TaTiSb (I4/mmm, tetragonal) by PBEsol+DMFT → maximum PM-phase persistent d-shell moment 0.238 μ_B, maximum instantaneous local moment of a d shell 1.691 μ_B, quasiparticle mass enhancement 1.228
Ni4N (Pm-3m) by PBEsol+DMFT → maximum PM-phase persistent d-shell moment 0.797 μ_B, maximum instantaneous local moment of a d shell 1.070 μ_B
ZnCo4Fe (C2/m, monoclinic) by PBEsol+DMFT → maximum PM-phase persistent d-shell moment 1.974 μ_B, maximum instantaneous local moment of a d shell 2.426 μ_B
Mn2Ba3S6 (I4/mmm, tetragonal) by PBEsol+DMFT → maximum PM-phase persistent d-shell moment 3.821 μ_B, maximum instantaneous local moment of a d shell 3.963 μ_B
Ni2PtCo3FeMn (P2/m, monoclinic) by PBEsol+DMFT → maximum PM-phase persistent d-shell moment 3.228 μ_B, maximum instantaneous local moment of a d shell 3.469 μ_B
PtRuP (F-43m, cubic), -0.5% isotropic strain within the (110) plane by PBEsol+DMFT → maximum PM-phase persistent d-shell moment 0.037 μ_B, maximum instantaneous local moment of a d shell 1.456 μ_B, quasiparticle mass enhancement 1.106
CuAl2-type iron digermanide by PBEsol+DMFT → maximum PM-phase persistent d-shell moment 0.918 μ_B, maximum instantaneous local moment of a d shell 1.890 μ_B
CrAgSrTe3 (P2_1/m, monoclinic), (001) face, 9.4 Å slab by PBEsol+DMFT → maximum PM-phase persistent d-shell moment 3.791 μ_B, maximum instantaneous local moment of a d shell 3.948 μ_B
MoV2S6 (P-1, triclinic), keeping the V2MoSe6 lattice by PBEsol+DMFT → maximum PM-phase persistent d-shell moment 0.797 μ_B, maximum instantaneous local moment of a d shell 1.901 μ_B, quasiparticle mass enhancement 1.585
HgMnRb2Cl6 (Fm-3m, cubic), (100) face, 14.4 Å slab by PBEsol+DMFT (remark: not the ground state) → maximum PM-phase persistent d-shell moment 4.830 μ_B, maximum instantaneous local moment of a d shell 4.848 μ_B
BaCaMn8As4 (P2/m) by PBEsol+DMFT → maximum PM-phase persistent d-shell moment 3.757 μ_B, maximum instantaneous local moment of a d shell 3.860 μ_B
B2 FeCo (Pm-3m, cubic), point defect Be_Co, sublattice concentration 1/16 by PBEsol+DMFT → maximum PM-phase persistent d-shell moment 2.397 μ_B, maximum instantaneous local moment of a d shell 2.669 μ_B
PtNiB2 (I-4m2, tetragonal), 4.5 GPa by PBEsol+DMFT → maximum PM-phase persistent d-shell moment 0.039 μ_B, maximum instantaneous local moment of a d shell 1.029 μ_B, quasiparticle mass enhancement 1.098
In2Co (Fddd, orthorhombic), (100) face, 5.2 Å slab by PBEsol+DMFT → maximum PM-phase persistent d-shell moment 1.208 μ_B, maximum instantaneous local moment of a d shell 1.659 μ_B, quasiparticle mass enhancement 2.802